Simulation summary

[r2SCAN+rVV10] CrPSe₄ (P1̄): net magnetic moment μ = 0.00 μB per atom